Calculated properties

aluminum [#166] by r²SCAN → unit-cell volume (hexagonal axes, 3 atoms) 47.75 Å³
Se [P3121] by PBE+D4 → unit-cell volume (3 atoms) 72.80 Å³
TaCoRh [#12] by BEEF-vdW → unit-cell volume (12 atoms) 170.3 Å³
BaGaSb [#156] by r²SCAN → unit-cell volume 97.20 Å³, number of formula units Z 1
Nb4TiCN4 [P-6m2] by PBEsol → unit-cell volume (Z = 1) 105.5 Å³
Sr$_{3}$BiMnFeTa$_{2}$O$_{12}$ [#9] by r²SCAN → unit-cell volume (Z = 4) 1043 Å³
MgInPuCl6 [P-31c] by r²SCAN+rVV10 → unit-cell volume (Z = 2) 534.1 Å³, volume per atom 29.67 Å³
Nb10CuRh [C2/m] by r²SCAN → unit-cell volume 410.9 Å³, number of atoms in the cell 24
SiGe [#194] by r²SCAN → unit-cell volume 71.39 Å³, number of formula units Z 2
MgZn$_{2}$BeTe$_{4}$ [#111] by HSEsol → unit-cell volume 220.4 Å³, number of formula units Z 1
MgCd$_{3}$SSe$_{3}$ [#160] by r²SCAN → unit-cell volume (hexagonal axes) 655.4 Å³, number of atoms in the cell 24
Mn$_{4}$Co$_{3}$ [#139] by r²SCAN → unit-cell volume (Z = 2) 166.6 Å³